DFT results

| formula | space group | case | theory | result |
|---|---|---|---|---|
| Ge1 Mn1 O5 Pr1 | P-1 | calculated at 300 K | r²SCAN+U | grain-interior phonon thermal conductivity parallel to a at 100 nm grain size 3.1 W/(m K); κ_L along b in a single 100 nm grain 3.5 W/(m K); intragranular κ_lat along the c axis (grain size 100 nm) 3.8 W/(m K) |
| Al1 O5 Sc1 Sr2 | Ima2 | calculated at 600 K | r²SCAN | grain-interior phonon thermal conductivity parallel to a at 100 nm grain size 1.5 W/(m K); κ_L along b in a single 100 nm grain 1.6 W/(m K); intragranular κ_lat along the c axis (grain size 100 nm) 2.1 W/(m K) |
| Ni1 O4 Sc1 Zn1 | C2/c | calculated at 300 K | r²SCAN+U | grain-interior phonon thermal conductivity parallel to a at 100 nm grain size 8.4 W/(m K); κ_L along b in a single 100 nm grain 7.3 W/(m K); intragranular κ_lat along the c axis (grain size 100 nm) 6.5 W/(m K) |
| magnesium monosulfide (MgS) | R3m | calculated at 600 K | r²SCAN | grain-interior phonon thermal conductivity parallel to a at 100 nm grain size 9.5 W/(m K); κ_L along b in a single 100 nm grain 9.5 W/(m K); intragranular κ_lat along the c axis (grain size 100 nm) 8.1 W/(m K) |
| Hg1 O2 Rb2 | I4/mmm | calculated at 300 K | r²SCAN | grain-interior phonon thermal conductivity parallel to a at 100 nm grain size 1.3 W/(m K); κ_L along b in a single 100 nm grain 1.3 W/(m K); intragranular κ_lat along the c axis (grain size 100 nm) 2.6 W/(m K) |
| H2 K1 O6 P2 V1 | Cmc2_1 | calculated at 300 K | r²SCAN+U | grain-interior phonon thermal conductivity parallel to a at 100 nm grain size 2.0 W/(m K); κ_L along b in a single 100 nm grain 2.0 W/(m K) |
| trivanadium heptaoxide (V3O7) | Pmmn | calculated at 300 K | r²SCAN+U+rVV10 | grain-interior phonon thermal conductivity parallel to a at 100 nm grain size 7.4 W/(m K); κ_L along b in a single 100 nm grain 5.1 W/(m K); intragranular κ_lat along the c axis (grain size 100 nm) 3.0 W/(m K) |
| Ba2 Ca1 P2 | P2_1/c | calculated at 300 K | r²SCAN+rVV10 | grain-interior phonon thermal conductivity parallel to a at 100 nm grain size 0.73 W/(m K); κ_L along b in a single 100 nm grain 0.90 W/(m K); intragranular κ_lat along the c axis (grain size 100 nm) 0.85 W/(m K) |
| MgAl2Se4 | R-3m | at 600 K | r²SCAN+rVV10 | grain-interior phonon thermal conductivity parallel to a at 100 nm grain size 5.4 W/(m K); κ_L along b in a single 100 nm grain 5.4 W/(m K); intragranular κ_lat along the c axis (grain size 100 nm) 0.56 W/(m K) |
| Al2 Bi1 P1 | I-42d | calculated at 300 K | r²SCAN+rVV10 | grain-interior phonon thermal conductivity parallel to a at 100 nm grain size 5.5 W/(m K); κ_L along b in a single 100 nm grain 5.5 W/(m K); intragranular κ_lat along the c axis (grain size 100 nm) 4.8 W/(m K) |
| niobium(IV) oxide (NbO2) | P2_1/c | calculated at 600 K | r²SCAN | grain-interior phonon thermal conductivity parallel to a at 100 nm grain size 3.7 W/(m K); κ_L along b in a single 100 nm grain 3.5 W/(m K); intragranular κ_lat along the c axis (grain size 100 nm) 3.7 W/(m K) |
| dierbium trisulfide (Er2S3) | Pnma | calculated at 300 K | r²SCAN | grain-interior phonon thermal conductivity parallel to a at 100 nm grain size 2.1 W/(m K); κ_L along b in a single 100 nm grain 3.3 W/(m K); intragranular κ_lat along the c axis (grain size 100 nm) 2.0 W/(m K) |
| Fe1 Li4 O6 Sb1 | C2 | calculated at 300 K | r²SCAN+U | grain-interior phonon thermal conductivity parallel to a at 100 nm grain size 2.5 W/(m K); κ_L along b in a single 100 nm grain 2.2 W/(m K); intragranular κ_lat along the c axis (grain size 100 nm) 1.9 W/(m K) |
| ordered Mg0.5Zn0.5S | P-4m2 | calculated at 600 K | r²SCAN | grain-interior phonon thermal conductivity parallel to a at 100 nm grain size 5.6 W/(m K); κ_L along b in a single 100 nm grain 5.6 W/(m K); intragranular κ_lat along the c axis (grain size 100 nm) 3.5 W/(m K) |
| Li5 N4 Re1 | Pmmn | calculated at 600 K | r²SCAN | grain-interior phonon thermal conductivity parallel to a at 100 nm grain size 3.1 W/(m K); κ_L along b in a single 100 nm grain 3.1 W/(m K); intragranular κ_lat along the c axis (grain size 100 nm) 2.9 W/(m K) |
| RbNbOBr4 | C2 | at 300 K | r²SCAN+rVV10 | grain-interior phonon thermal conductivity parallel to a at 100 nm grain size 0.41 W/(m K); κ_L along b in a single 100 nm grain 1.9 W/(m K); intragranular κ_lat along the c axis (grain size 100 nm) 0.79 W/(m K) |
| manganese silicon nitride (MnSiN2) | Pna2_1 | calculated at 600 K | r²SCAN | grain-interior phonon thermal conductivity parallel to a at 100 nm grain size 7.3 W/(m K); κ_L along b in a single 100 nm grain 7.6 W/(m K); intragranular κ_lat along the c axis (grain size 100 nm) 7.4 W/(m K) |
| double perovskite La2NiPtO6 | - | calculated at 300 K | r²SCAN+U | grain-interior phonon thermal conductivity parallel to a at 100 nm grain size 3.2 W/(m K); κ_L along b in a single 100 nm grain 2.9 W/(m K); intragranular κ_lat along the c axis (grain size 100 nm) 3.2 W/(m K) |
| Ag2 In2 S6 Si1 | Cc | calculated at 300 K | r²SCAN | grain-interior phonon thermal conductivity parallel to a at 100 nm grain size 0.46 W/(m K); κ_L along b in a single 100 nm grain 0.38 W/(m K); intragranular κ_lat along the c axis (grain size 100 nm) 0.48 W/(m K) |
| Bi2 Cl1 Nd1 O4 | P4/mmm | calculated at 300 K | r²SCAN | grain-interior phonon thermal conductivity parallel to a at 100 nm grain size 6.2 W/(m K); κ_L along b in a single 100 nm grain 6.2 W/(m K); intragranular κ_lat along the c axis (grain size 100 nm) 0.86 W/(m K) |
| Ca2HfS4 | Cmmm | at 300 K | r²SCAN | grain-interior phonon thermal conductivity parallel to a at 100 nm grain size 3.0 W/(m K); κ_L along b in a single 100 nm grain 2.6 W/(m K); intragranular κ_lat along the c axis (grain size 100 nm) 6.2 W/(m K) |
| monoclinic GeP | C2/m | at 600 K | r²SCAN+rVV10 | grain-interior phonon thermal conductivity parallel to a at 100 nm grain size 2.0 W/(m K); κ_L along b in a single 100 nm grain 14 W/(m K); intragranular κ_lat along the c axis (grain size 100 nm) 3.0 W/(m K) |
| Li1 Na1 Se1 | Pnma | calculated at 300 K | r²SCAN | grain-interior phonon thermal conductivity parallel to a at 100 nm grain size 2.5 W/(m K); κ_L along b in a single 100 nm grain 3.0 W/(m K); intragranular κ_lat along the c axis (grain size 100 nm) 2.4 W/(m K) |